DFT results

formula; symmetry; case; theory; remark; result
indium gallium phosphide In7GaP8; F-43m; -; DFT-r2SCAN; -; "explicit (electron-phonon) part of the temperature derivative of the energy gap at 300 K -0.25 meV/K; electron-phonon zero-point renormalization of the band gap (fixed lattice) -47 meV; vibrational correction to the static bandgap at 300 K without lattice expansion -101 meV"
BaAg3Cd2; P6/mmm; -; DFT-r2SCAN; -; "Ba 5p orbital occupancy per atom 6.0; occupied Ba 5p band centre relative to EF -14.21 eV; Ag 4d orbital occupancy per atom 9.9; occupied Ag 4d band centre relative to EF -4.89 eV; Cd 4d orbital occupancy per atom 10; occupied Cd 4d band centre relative to EF -9.25 eV"
intermetallic Cd4Cu; I4/mmm; on the lattice of Au4Cu; DFT-PBEsol; without LO-TO splitting; ω_max(Γ) 220 1/cm
CdPb2SnTe4; P2/m; -; PET-MAD-S 1.6 (machine-learned potential); -; softest optical mode frequency at q = 0 (negative if unstable) 14.63 1/cm
Pnma Sb2Se3(100) on P-4m2 InGaP2(100) [zincblende (110)]; -; -; r²SCAN+rVV10 with HSE06 band edges; -; "valence band step from the substrate to the film -0.37 eV; conduction band step from the substrate to the film -0.81 eV"
thallium yttrium bismuth selenide Tl3Y2BiSe6; C2/m; -; r²SCAN+rVV10 shifted to the HSE06 gap; -; "n∞ 3.05; ion-clamped dielectric constant 9.32; index of refraction at 589 nm 3.64; double refraction at long wavelengths 0.088; Δn(589 nm) 0.199; E_onset (direct absorption, α = 1/μm) 2.17 eV"
tungsten sulfide WS2; P-6m2; antisite W on the S sublattice (W_S), site 2h at 1/3 2/3 0.08; r²SCAN+rVV10 with HSE06 band edges; -; "zero-phonon line for electron capture in charge state +1 0.88 eV; lattice relaxation energy for electron capture by the +1 charge state 0.12 eV; average vibrational quantum for electron capture by a centre of charge +1 17 meV; PL band maximum ħω_max for radiative capture of a CBM electron in charge state +1 0.76 eV; emission FWHM at 300 K for electron capture in charge state +1 0.19 eV"
Zr(0001) on La2O3(0001); -; -; r²SCAN+rVV10 with HSE06 band edges; -; electron injection barrier 1.07 eV
BaF2(111) (Fm-3m) on a RbSmSe2(0001) (R-3m) substrate; -; -; r²SCAN+rVV10; -; "W_sep 0.246 J/m^2; minimum atom–atom distance between film and substrate 2.93 angstrom; dipole-induced potential shift at the interface 0.970 eV"
Hf4MnCuP2; Pm; -; DFT-r2SCAN; -; "plasma frequency ωp 2.58 eV; rms Fermi velocity ⟨v_F²⟩^(1/2) 3.30 ×10⁵ m/s; product of resistivity and mean free path 26.3 ×10⁻¹⁶ Ω m²; minimum plasma energy ħω_p 1.66 eV; largest principal value of ωp 3.57 eV; ρλ along the most favorable axis 15.1 ×10⁻¹⁶ Ω m²"
1T-HfTe2; P-3m1; mobile electrons; r²SCAN + spin-orbit coupling; The undoped crystal's own electrons and holes change the coefficient by 10 μV/K or more up to 10²¹ per cm³ at 300 K, up to 10²¹ at 600 K and up to 10²¹ at 900 K, and the second set's often at heavier doping and lower temperature too. Those values hang on the overlap, and on giving electrons and holes the same relaxation time. r2SCAN can close a real gap. HSE06 gives these bands no gap; "S (300 K, doping 1e+18 cm⁻³) -23 μV/K; S (300 K, doping 1e+19 cm⁻³) -23 μV/K; S (300 K, doping 1e+20 cm⁻³) -25 μV/K; S (300 K, doping 1e+21 cm⁻³) -33 μV/K"
In0.25Ga0.75As0.375P0.625/AlAs heterostructure, coherently strained to (001)-oriented GaAs; -; -; HSE06 + spin-orbit coupling; -; "conduction band step from the first layer to the second layer -0.012 eV; valence band step from the second layer to the first layer 0.350 eV; theoretical energy gap of the first layer 1.634 eV; theoretical energy gap of the second layer 1.971 eV"